Computed values

Within r2SCAN+D4, Lu₈Hf₃Se₁₈ [No. 8] is found to have a mass density of 7.29 g/cc and an E_compound − E_competing phases of 28 meV per atom.
Within r²SCAN, Ta₅Mo₁₁ [No. 6] is found to have a mass density of 12.50 g/cc, an E_compound − E_competing phases of 48 meV per atom, a cohesive energy per atom of 6.48 eV/atom and a total density of states (TDOS) at EF of 0.44 per eV per atom.
Within r²SCAN, SrPbTi₂O₆ [No. 38] is found to have a mass density of 6.52 g/cc, an E_compound − E_competing phases of 6 meV per atom and a cohesive energy per atom of 6.10 eV/atom.
HfCuSn [Pnma] was studied in r²SCAN, where its mass density equals 11.00 g/cc, its average nearest-neighbor distance equals 2.681 Å, its unit-cell parameter a equals 6.499 Å, its unit cell dimension b equals 4.346 Å, its length of lattice vector c equals 7.713 Å and its mean Sn-site bond distance (CN = 9) equals 2.824 Å.
ZnTe [No. 181] was studied in r2SCAN+rVV10, where its mass density equals 6.29 g/cc, its E_compound − E_competing phases equals 141 meV per atom and its cohesive energy per atom equals 2.49 eV/atom. Experimentally, ZnTe (F-43m) has a cohesive energy of 104.6 kcal/mol. Experimentally, ZnTe (sphalerite, F-43m) has a density of 5645 kg/m³.
Within r2SCAN+U, Ni2CoFe3(PO4)6 [R3] is found to have a mass density of 3.55 g/cc.
PaFeAl₂ [No. 63] was studied in r²SCAN, where its mass density equals 8.24 g/cc, its E_compound − E_competing phases equals 8 meV per atom, its cohesive energy per atom equals 4.89 eV/atom and its total density of states (TDOS) at EF equals 0.78 per eV per atom.
KYCu2P2 [P-3m1] was studied in r2SCAN+rVV10, where its mass density equals 4.44 g/cc, its E_compound − E_competing phases equals -23 meV per atom, its cohesive energy per atom equals 4.30 eV/atom and its total density of states (TDOS) at EF equals 0.17 per eV per atom.
Tl₄In₄(BH₄)I₇ [No. 6] was studied in r2SCAN+rVV10, where its mass density equals 6.13 g/cc, its E_compound − E_competing phases equals 25 meV per atom and its cohesive energy per atom equals 2.73 eV/atom.
Tb2YN [P-3m1] was studied in r²SCAN, where its mass density equals 7.23 g/cc, its E_compound − E_competing phases equals 99 meV per atom and its total density of states (TDOS) at EF equals 0.77 per eV per atom.
amorphous Ge39Sb28Te33 was studied in r2SCAN+rVV10 (remark: a learned potential made the glass), where its ρ equals 5.697 g/cc, its modulus of elasticity equals 33.430 GPa, its average number of nearest neighbors per atom equals 3.163, its mean bond distance equals 2.720 Å and its formation energy per atom (E_form) equals 0.096 eV/atom.
Ga2Al3Bi5 [I-4m2] was studied in r²SCAN, where its mass density equals 6.523 g/cc, its average nearest-neighbor distance equals 2.755 Å, its unit-cell parameter a equals 4.511 Å, its length of lattice vector c equals 31.65 Å and its mean Bi-site bond distance (CN = 4) equals 2.756 Å.
Within r²SCAN, Sc2MgO [R-3m] is found to have a mass density of 3.13 g/cc, an E_compound − E_competing phases of 60 meV per atom, a cohesive energy per atom of 4.73 eV/atom and a total density of states (TDOS) at EF of 0.63 per eV per atom.
PdRhTe₂ [No. 164] was studied in r2SCAN+rVV10, where its mass density equals 9.33 g/cc, its E_compound − E_competing phases equals 51 meV per atom, its cohesive energy per atom equals 4.19 eV/atom and its total density of states (TDOS) at EF equals 0.53 per eV per atom.
La3YSb4Te4 [Pmm2] was studied in r2SCAN+rVV10, where its mass density equals 6.87 g/cc, its E_compound − E_competing phases equals 13 meV per atom, its cohesive energy per atom equals 4.63 eV/atom and its total density of states (TDOS) at EF equals 0.17 per eV per atom.
Within r2SCAN+rVV10, amorphous Zr63Si23Ba14 oxide (remark: a learned potential made the glass) is found to have a ρ of 4.75 g/cc.
MgZn₂S₃ [No. 44] was studied in r2SCAN+rVV10, where its mass density equals 3.41 g/cc, its E_compound − E_competing phases equals 31 meV per atom and its cohesive energy per atom equals 3.59 eV/atom.
Within r2SCAN+U, Ca₄Ag₂O₇ [No. 14] is found to have a mass density of 4.61 g/cc and an E_compound − E_competing phases of 117 meV per atom.
SrCuO₂ [No. 131] was studied in r2SCAN+U, where its mass density equals 5.58 g/cc and its E_compound − E_competing phases equals 43 meV per atom. Experimentally, SrCuO2 (Cmcm) has a density of 5.32 g/cm³ (single crystal, X-ray density).
Au₂Sn₂O₃ [No. 129] was studied in r2SCAN+rVV10, where its mass density equals 11.52 g/cc, its E_compound − E_competing phases equals 251 meV per atom, its cohesive energy per atom equals 4.33 eV/atom and its total density of states (TDOS) at EF equals 0.17 per eV per atom.
Hf₃GaC₂ [No. 164] was studied in r²SCAN, where its mass density equals 11.65 g/cc, its E_compound − E_competing phases equals 15 meV per atom, its cohesive energy per atom equals 7.13 eV/atom and its total density of states (TDOS) at EF equals 0.20 per eV per atom.
Within r²SCAN, Mg₂Ru₂Si [No. 127] is found to have a mass density of 5.78 g/cc.
Within r2SCAN+rVV10, PtSe₂ [No. 60] (ISPIN = 1) is found to have a mass density of 9.40 g/cc, a cohesive energy per atom of 4.06 eV/atom and a total density of states (TDOS) at EF of 0.564 per eV per atom. Measurements on PtSe2 (P-3m1) find a density of 9.53 g/cm³.
Within r2SCAN+rVV10, non-crystalline Hf₀.₃₉Zr₀.₂₇La₀.₂₆Al₀.₀₈O₀.₈₇₇N₀.₆₃₅ (remark: a learned potential made the glass) is found to have a ρ of 7.15 g/cc.
Within r²SCAN, Pb₂MgSSe₂ [No. 44] is found to have a mass density of 6.794 g/cc, an average nearest-neighbor distance of 2.834 Å, a unit-cell parameter a of 4.091 Å, a unit cell dimension b of 5.955 Å, a length of lattice vector c of 12.62 Å and a mean Mg-site bond distance (CN = 6) of 2.810 Å.
ScTiSbO₆ [No. 149] was studied in r²SCAN, where its mass density equals 5.01 g/cc, its E_compound − E_competing phases equals 58 meV per atom and its cohesive energy per atom equals 5.88 eV/atom.
non-crystalline 69TiO₂-14.9Nb₂O₅-16.1HfO₂ (mol%) was studied in r2SCAN+rVV10 (remark: a learned potential made the glass), where its ρ equals 4.94 g/cc.
Within r²SCAN, Pb2ZrTiO6 [Cm] is found to have a mass density of 7.81 g/cc.
CdIn2SnAs4 [I-4] was studied in r2SCAN+rVV10, where its mass density equals 5.63 g/cc, its E_compound − E_competing phases equals 7 meV per atom, its cohesive energy per atom equals 3.06 eV/atom and its total density of states (TDOS) at EF equals 0.00 per eV per atom.
Within r²SCAN, W₇Ge₃ [No. 11] is found to have a mass density of 13.87 g/cc, an E_compound − E_competing phases of 92 meV per atom, a cohesive energy per atom of 6.65 eV/atom and a total density of states (TDOS) at EF of 0.33 per eV per atom.
non-crystalline 42Ta₂O₅-26.1La₂O₃-31.9HfO₂ (mol%) was studied in r2SCAN+rVV10 (remark: a learned potential made the glass), where its ρ equals 7.64 g/cc.
Hf₉N₈Te₈ [No. 6] was studied in r²SCAN, where its mass density equals 7.82 g/cc, its E_compound − E_competing phases equals 66 meV per atom, its cohesive energy per atom equals 5.92 eV/atom and its total density of states (TDOS) at EF equals 0.19 per eV per atom.